1. orthorhombic AgInSeS (No. 24), point defect V_Se, Δμ at the growth limit of lowest defect ΔH_f: r2SCAN+rVV10 with HSE06 band edges (remark: further charges may be stable) ΔE_f(q = +2) with the Fermi energy at the VBM 1.19 eV, ΔE_f(q = 0) with the Fermi energy at the VBM 1.59 eV, ΔE_f(q = -1) with the Fermi energy at the VBM 2.93 eV, ΔE_f(q = -2) with the Fermi energy at the VBM 4.59 eV